First-principles data

PBE run on monoclinic CoF4O2W in No. 8 finished: magnetic moment = 0.00 μB per atom
r2SCAN run on rhombohedral AgI6Na2Sb in No. 146 finished: magnetic moment = 0.00 μB per atom